Simulation summary

Q: What does r2SCAN give for actinium neptunium nitride (AcNpN3) (No. 167)?
A: The hole mass (in the ab plane) is 0.93 m_e and the hole mass (along c) is 1.2 m_e.

Q: What does r2SCAN with HSE06 band edges give for a V_Mg center in magnesium cadmium zinc sulfide (Mg2CdZnS4) (No. 121)?
A: The unpaired electrons (charge +4) is 0.00, the unpaired electrons (charge +3) is 1, the unpaired electrons (charge +2) is 0.00, the unpaired electrons (charge 0) is 0.00, the unpaired electrons (charge -1) is 1 and the unpaired electrons (charge -2) is 0.00.

Q: What does r2SCAN+rVV10 give for Hg9Cd9Zn2Te4S16 (P2)?
A: The density is 6.28 g/cm³, the energy above competing phases is 47 meV/atom and the cohesive energy is 2.53 eV/atom.

Q: What does r2SCAN give for a neutral V_O center in Mg3TeO6 (No. 148) (site 18f at 0.03 0.19 0.88, O-rich)?
A: The unrelaxed formation energy is 4.92 eV and the change of net moment is 0.0 μB.

Q: What does r2SCAN give for scandium gallium antimonide (Sc5Ga2Sb2) (No. 64)?
A: The sizes of spin moments (with spin-orbit coupling, Sc) is 0.12 μB and the net spin moment (with spin-orbit coupling) is 0.92 μB per formula unit.

Task: estimate the r2SCAN result for strontium indium silicide (Sr2In7Si) (No. 115).
Answer: resistivity times mean free path along worst axis 143 ×10⁻¹⁶ Ω m²

Task: estimate the r2SCAN + SOC result for electrons in CaTi4O9 (P4/n).
Answer: Seebeck coefficient at 600 K (doping 1e+18 per cm³) -686 μV/K, Seebeck coefficient at 600 K (doping 1e+19 per cm³) -488 μV/K, Seebeck coefficient at 600 K (doping 1e+20 per cm³) -290 μV/K and Seebeck coefficient at 600 K (doping 1e+21 per cm³) -101 μV/K

Q: What does r2SCAN give for cobalt aluminum germanide (Co2Al2Ge) (No. 164)?
A: The volume is 13.2 Å³ per atom.

Task: estimate the r2SCAN+rVV10 result for LaRb3Sb2Te6 (No. 12).
Answer: field gradient Vzz (La) 4.03 ×10²¹ V/m², field gradient's asymmetry (La) 0.10, quadrupole coupling size (La) 20.1 MHz, highest NQR line (La) 4.30 MHz, field gradient Vzz (Sb) -1.83 ×10²¹ V/m² and field gradient's asymmetry (Sb) 0.04

Task: estimate the HSE06+BSE result for Rb3WO3F3 (R3).
Answer: binding energy of the lowest direct exciton 3.289 eV, energy of the lowest bright exciton 4.325 eV and refractive index at 589 nm with excitons 1.675

Task: estimate the HSE06 + SOC result for hole carriers in LiNa2K3TeO6 (No. 9) (remark: The holes are so heavy that they may hop rather than move in bands, which the calculation assumes).
Answer: highest power factor over relaxation time (300 K) 6.4 ×10¹⁰ W/(m K² s), highest power factor over relaxation time (600 K) 7.1 ×10¹⁰ W/(m K² s) and highest power factor over relaxation time (900 K) 6.6 ×10¹⁰ W/(m K² s)

Task: estimate the r2SCAN result for MgZr4Co2In4 (P2/m) (no spin).
Answer: density 7.20 g/cm³, cohesive energy 4.30 eV/atom and states at Fermi level 0.671 per eV per atom

Q: What does r2SCAN with HSE06 band edges give for LaC2 on c-BN(110) (remark: this method failed its lab check)?
A: The electron barrier is 1.97 eV and the hole barrier is 3.81 eV.

Q: What does r2SCAN give for yttrium titanium nitride (YTiN) (No. 35)?
A: The formation energy is -1.34 eV per atom.

Q: What does r2SCAN+U give for BaFe2P2O7F2 (No. 59)?
A: The bulk modulus is 85 GPa.

Task: estimate the r2SCAN result for Ta4MnCo (I422).
Answer: mean field temperature 508 K, Curie Weiss temperature 492 K and magnon bandwidth 418 meV

Task: estimate the HSEsol result for CaIn3 intermetallic (No. 221).
Answer: density of states within about 0.2 eV of the Fermi level 0.397 states/eV per atom, shear modulus (Hill average) 25.19 GPa, Young's modulus (Hill average) 63.54 GPa, elastic constant C11 71.24 GPa, elastic constant C12 30.88 GPa and elastic constant C44 29.22 GPa

Task: estimate the r2SCAN result for LaMgSi2 (I41/amd).
Answer: elastic constant (C11) 139 GPa, elastic constant (C12) 40.7 GPa, elastic constant (C13) 34.4 GPa, elastic constant (C33) 178 GPa, elastic constant (C44) 56.2 GPa and elastic constant (C66) 63.2 GPa

Task: estimate the r2SCAN result for Pt7Ag intermetallic (No. 225) (remark: metallic, and in good metals electrons carry most of the heat).
Answer: electronic thermal conductivity by Wiedemann Franz at 300 K 63 W/(m K), bulk over shear modulus 3.51, longitudinal sound speed 4.17 km/s, transverse sound speed 1.89 km/s, mean sound speed 2.13 km/s, Debye temperature 255 K and minimum lattice thermal conductivity 0.71 W/(m K)

Q: What does HSE06 give for calcium lead tin chloride (Ca2PbSnCl8) (No. 10)?
A: The theoretical least direct gap is 4.05 eV, the theoretical band gap with spin-orbit coupling is 3.57 eV and the theoretical least direct gap with spin-orbit coupling is 3.59 eV.

Q: What does HSE06 give for a V_Ti center in n = 2 Ruddlesden–Popper Ti2Sr3O7?
A: The transition level above valence band (-2/-4) is 1.36 eV and the transition level below conduction band (-2/-4) is 2.10 eV.

Q: What does r2SCAN give for AgBaSeBr (No. 166)?
A: The r2SCAN gap without the coupling is 1.95 eV.

Task: estimate the r2SCAN+rVV10 result for RbGa3S5 (P21/c).
Answer: bulk modulus 23 GPa

Task: estimate the r2SCAN+U result for CoPtIrO6 (P-31c).
Answer: states at Fermi level with spin-orbit coupling 0.21 per eV per atom

Q: What does r2SCAN give for Sn2InPt2RuY3 (No. 38)?
A: The resistivity times mean free path along worst axis is 27.0 ×10⁻¹⁶ Ω m².

Q: What does r2SCAN give for Ti2RhZn intermetallic (No. 123)?
A: The field gradient Vzz (Ti) is -2.60 ×10²¹ V/m², the field gradient's asymmetry (Ti) is 0.36, the quadrupole coupling size (Ti) is 15.5 MHz, the highest NQR line (Ti) is 3.29 MHz, the field gradient Vzz (Rh) is 5.28 ×10²¹ V/m² and the field gradient's asymmetry (Rh) is 0.00.

Q: What does HSE06 give for the (11-1) surface plane of magnesium manganese oxide (MgMn2O4) (No. 8) (terminated by a half layer of Mg over 2 O, from the bulk band edges)?
A: The surface electron affinity is 3.29 eV.

Task: estimate the r2SCAN result for lanthanum gallium oxide (La3GaO) (No. 123).
Answer: states at the Fermi level 0.92 per eV per atom

Task: estimate the HSE06+D3 result for C4H4N2O3 (No. 2) (at 1.5 GPa).
Answer: longest distance from N to its first shell of neighbours 1.035 Å and change in volume -6.460 %

Task: estimate the r2SCAN + SOC result for CrAgAu6 (P4/mmm).
Answer: spin magnetisation 0.38 T

Q: What does HSE06 give for Al6WO12 (P-1)?
A: The volume is 9.1 Å³ per atom.

Q: What does MS-B86bl give for sodium iridium fluoride (Na2IrF6) (No. 162) (at 15 GPa)?
A: The largest spin moment on one atom is 0.716 μB.